At the DFT (r2SCAN) level, tetragonal Sn₂SSe (P4̄m2) shows a cell volume (4 atoms) of 112.9 Å³.